{"compound": "Ca2 Cu3 In5", "space_group": "Cmc2_1, no. 36", "method": "DFT-r2SCAN", "Ca-3d N(EF) per eV per Ca atom": 0.38, "Cu-3d N(EF) per eV per Cu atom": 0.078, "In-5s N(EF) per eV per In atom": 0.066, "In-5p N(EF) per eV per In atom": 0.41}
{"compound": "Al1 Ga2 Hf1", "space_group": "I-4m2, no. 119", "method": "DFT-r2SCAN", "Hf-5d N(EF) per eV per Hf atom": 0.55, "Ga-4s N(EF) per eV per Ga atom": 0.017, "Ga-4p N(EF) per eV per Ga atom": 0.13, "Al-3p N(EF) per eV per Al atom": 0.12}
{"compound": "Ir4 Sn4 Y3", "space_group": "Immm, no. 71", "method": "DFT-r2SCAN", "Y-4d N(EF) per eV per Y atom": 0.55, "Ir-5d N(EF) per eV per Ir atom": 0.49, "Sn-5s N(EF) per eV per Sn atom": 0.026, "Sn-5p N(EF) per eV per Sn atom": 0.39}
{"compound": "S1 Ta1 Te1", "space_group": "P2_1/m, no. 11", "method": "r²SCAN+rVV10", "Ta-5d N(EF) per eV per Ta atom": 0.75, "Te-5s N(EF) per eV per Te atom": 0.012, "Te-5p N(EF) per eV per Te atom": 0.26, "S-3p N(EF) per eV per S atom": 0.16}
{"compound": "Ba2AgZn3Ga4", "space_group": "P-4m2", "method": "DFT-r2SCAN", "Ba-5d N(EF) per eV per Ba atom": 0.69, "Ag-4d N(EF) per eV per Ag atom": 0.090, "Zn-3d N(EF) per eV per Zn atom": 0.014, "Ga-4s N(EF) per eV per Ga atom": 0.055, "Ga-4p N(EF) per eV per Ga atom": 0.67}
{"compound": "Rh9 Ta2 Zn1", "space_group": "P4/mmm, no. 123", "method": "DFT-r2SCAN", "Ta-5d N(EF) per eV per Ta atom": 0.34, "Rh-4d N(EF) per eV per Rh atom": 0.69, "Zn-3d N(EF) per eV per Zn atom": 0.028}
{"compound": "Ca5Pt2Bi", "space_group": "I4/mcm", "method": "DFT-r2SCAN", "Ca-3d N(EF) per eV per Ca atom": 0.42, "Pt-5d N(EF) per eV per Pt atom": 0.17, "Bi-6s N(EF) per eV per Bi atom": 0.023, "Bi-6p N(EF) per eV per Bi atom": 0.54}
{"compound": "Mg5Au2Sn2", "space_group": "Cmce", "method": "DFT-r2SCAN", "Au-5d N(EF) per eV per Au atom": 0.032, "Sn-5s N(EF) per eV per Sn atom": 0.039, "Sn-5p N(EF) per eV per Sn atom": 0.64}
{"compound": "La4 N1 S3", "space_group": "Cmmm, no. 65", "method": "DFT-r2SCAN", "La-5d N(EF) per eV per La atom": 0.64, "La-4f N(EF) per eV per La atom": 0.13, "N-2p N(EF) per eV per N atom": 0.055, "S-3p N(EF) per eV per S atom": 0.056}
{"compound": "Sc3Rh2Ga3Ge", "space_group": "P-62m", "method": "DFT-r2SCAN", "Sc-3d N(EF) per eV per Sc atom": 0.57, "Rh-4d N(EF) per eV per Rh atom": 0.51, "Ga-4s N(EF) per eV per Ga atom": 0.062, "Ga-4p N(EF) per eV per Ga atom": 0.35, "Ge-4s N(EF) per eV per Ge atom": 0.022, "Ge-4p N(EF) per eV per Ge atom": 0.12}
{"compound": "Cu1 Ru1 Y2", "space_group": "Fm-3m, no. 225", "method": "DFT-r2SCAN", "Y-4d N(EF) per eV per Y atom": 0.54, "Ru-4d N(EF) per eV per Ru atom": 0.43, "Cu-3d N(EF) per eV per Cu atom": 0.095}
{"compound": "La4SbAs3", "space_group": "Pmmm", "method": "r²SCAN+rVV10", "La-5d N(EF) per eV per La atom": 0.027, "La-4f N(EF) per eV per La atom": 0.009, "Sb-5s N(EF) per eV per Sb atom": 0.00, "Sb-5p N(EF) per eV per Sb atom": 0.054, "As-4s N(EF) per eV per As atom": 0.00, "As-4p N(EF) per eV per As atom": 0.031}